Calculated properties

Calculations on zinc-blende SiGe (F-43m) with PBEsol on HSE06 bands + SOC yield an electron mobility at 300 K (mean over directions) of 881.5 cm²/(V s), an electron mobility at 300 K (in the strained plane, on average) of 881.5 cm²/(V s), an electron mobility at 300 K (normal to the strained plane) of 881.5 cm²/(V s), a hole mobility at 300 K (mean over directions) of 1291 cm²/(V s), a hole mobility at 300 K (in the strained plane, on average) of 1291 cm²/(V s) and a hole mobility at 300 K (normal to the strained plane) of 1291 cm²/(V s).